Simulation summary

[r2SCAN+rVV10] LaFe2CoC [P4/mmm] (remark: another spin order may be lower): total spin moment = 6.02 μB/formula unit
[r2SCAN] BaSrSn2Se3S [P21, monoclinic]: total spin moment = 0.00 μB/formula unit
[r2SCAN] HfNb3Co8 [R3m, rhombohedral]: total spin moment = 11.67 μB/formula unit
[r2SCAN] TaW2Ge [P42/mmc, tetragonal]: total spin moment = 0.00 μB/formula unit